Simulation summary

Task: estimate the r²SCAN+rVV10 result for C13H12F2N2O4 in Pc, No. 7.
Answer: energy above hull 232 meV/atom, cohesive energy 5.02 eV/atom and density 1.65 g/cm³

Task: estimate the r2SCAN result for ScHfCu2Al4 in Amm2, No. 38.
Answer: plasma frequency 3.35 eV, rms Fermi velocity 3.85 ×10⁵ m/s, resistivity times mean free path 18.6 ×10⁻¹⁶ Ω m², lowest plasma frequency 2.99 eV, highest plasma frequency 3.75 eV and resistivity times mean free path along best axis 15.2 ×10⁻¹⁶ Ω m²